Compound, Space group, Functional, Result
Tl3NpV2S6, C2/m, r²SCAN, unit cell volume 548.6 Å³; number of formula units Z 2
Mg2FeRuO6, "R3, No. 146", r2SCAN+U, "unit cell volume (hexagonal axes, 30 atoms) 307.2 Å³"
ZrTiSSe3, "Cm, No. 8", rVV10, cell volume (12 atoms) 284.7 Å³
NaPu(SO4)2, "I-4, No. 82", r²SCAN, unit cell volume (Z = 2) 280.6 Å³
Ge3Sb2O9, "P63/m, No. 176", HSE06+D3, unit-cell volume (Z = 2) 412.2 Å³; volume per atom 14.72 Å³
SrSn2O5, "Cmce, No. 64", r²SCAN, unit cell volume 879.4 Å³; number of formula units Z 8; volume per atom 13.74 Å³
C12H21NO2, "Cc, No. 9", r2SCAN+rVV10, cell volume (144 atoms) 1100 Å³
NdPS, Pnma, r²SCAN, cell volume V 529.9 Å³; number of formula units Z 8
ordered AlSe0.75S0.25, "P-6m2, No. 187", PET-MAD-S 1.6+D3(BJ) (machine-learned potential), unit cell volume (16 atoms) 385.1 Å³
Ba31YO31N, C2/m, r2SCAN0, unit cell volume (128 atoms) 2669 Å³; volume per atom 20.85 Å³
WC-type MoC, -, GGA-PBEsol, volume of the unit cell 20.35 Å³; number of formula units Z 1
vacancy-ordered double perovskite Cs2SnCl6, -, GGA-PBEsol, unit cell volume (Z = 4) 1101 Å³
KPtGa6, "P4/nmm, No. 129", r²SCAN, unit cell volume (16 atoms) 315.5 Å³; volume per atom 19.72 Å³
Ge3C2, "Imm2, No. 44", rev-vdW-DF2, cell volume V (20 atoms) 282.2 Å³
InAl3Ga2Se5S, "Cm, No. 8", PET-OMAD-S+D3(BJ) (machine-learned potential), unit cell volume (24 atoms) 559.3 Å³
Sr2ZnO2Cl2, "C2/m, No. 12", rev-vdW-DF2, unit cell volume 284.7 Å³; number of formula units Z 2; volume per atom 20.33 Å³